DFT results

Cd2HgSeTe2 (space group P3m1) / Stillinger-Weber (force field) / cell volume V: 191.4 Å³ / number of formula units Z: 1
LuHfGe₄ (space group Pm, monoclinic) / DFT-r2SCAN / cell volume V (6 atoms): 112.8 Å³
Y₃SbTe₂ (space group P3̄m1, trigonal) / rMS-RPBEl / cell volume V: 177.6 Å³ / number of formula units Z: 1
gray As / PBE0 (remark: it relaxed far from the starting structure) / cell volume V (hexagonal axes): 184.7 Å³ / number of atoms in the cell: 6 / volume per atom: 30.78 Å³
K₂Co₃Ga₁₃ (space group Pmma, orthorhombic) / DFT-PBEsol / cell volume V (36 atoms): 644.0 Å³
Pd (space group Fm-3m) / DFT-PBE / cell volume V: 61.36 Å³ / number of atoms in the cell: 4 / volume per atom: 15.34 Å³
Ni2Sn (space group P63/mmc) / PET-OMat-S (machine-learned potential) / cell volume V (6 atoms): 83.93 Å³
Nb₂Te (space group P4/mmm, tetragonal) / r2SCAN+D4 / cell volume V: 263.3 Å³ / number of formula units Z: 4
Cd2HfGeO6 (space group R3) / DFT (LDA) / cell volume V (hexagonal axes): 355.2 Å³ / number of formula units Z: 3 / volume per atom: 11.84 Å³
Hf₂TiS₄Se₂ (space group Cm, monoclinic) / HSE06+D3(BJ) / cell volume V: 378.4 Å³ / number of formula units Z: 2
LiRh₆Si₄ (space group P6̄m2, hexagonal) / DFT-r2SCAN / cell volume V: 153.6 Å³ / number of atoms in the cell: 11
Ta3Mo12Co (space group Pm-3m) / DFT-r2SCAN / cell volume V: 252.8 Å³ / number of atoms in the cell: 16
Hg₁₃Te₂ (space group P3̄m1, trigonal) / r2SCAN+rVV10 / cell volume V: 396.3 Å³ / number of atoms in the cell: 15
W₂Ru₂CuAl₃ (space group P4mm, tetragonal) / DFT-r2SCAN / cell volume V: 115.8 Å³ / number of atoms in the cell: 8
Si₂CSn (space group Pmm2, orthorhombic) / DFT-PBEsol / cell volume V (Z = 2): 135.6 Å³
HfTiTa₂Si₂ (space group Fmm2, orthorhombic) / DFT-r2SCAN / cell volume V: 412.0 Å³ / number of formula units Z: 4 / volume per atom: 17.17 Å³